1. huntite-type GdAl₃(BO₃)₄: r²SCAN absolute value of the nuclear quadrupole coupling constant of aluminum 1.12 MHz, Al NQR frequency ν_NQR (highest line) 0.299 MHz
2. intermetallic CrNiRhIr (No. 25): r²SCAN absolute value of the nuclear quadrupole coupling constant of nickel 10.2 MHz, Ni NQR frequency ν_NQR (highest line) 5.15 MHz, rhodium electric field gradient (V_zz) -3.09 ×10²¹ V/m², Rh-site field-gradient asymmetry parameter 0.82
3. intermetallic LaMgIrZn₂ (No. 44): r²SCAN absolute value of the nuclear quadrupole coupling constant of magnesium 3.73 MHz, Mg NQR frequency ν_NQR (highest line) 1.06 MHz
4. Mn₁₃Al₄Sb₂Si₂O₂₈ (No. 12): r²SCAN+U absolute value of the nuclear quadrupole coupling constant of antimony 78.1 MHz, Sb NQR frequency ν_NQR (highest line) 22.3 MHz, silicon electric field gradient (V_zz) 0.70 ×10²¹ V/m², Si-site field-gradient asymmetry parameter 0.34